* CaBiBS4 in C2/m: r2SCAN+rVV10 and r2SCAN dimensionless Fröhlich hole–phonon coupling constant 2.67, hole polaron binding energy 66 meV, average LO phonon energy 24 meV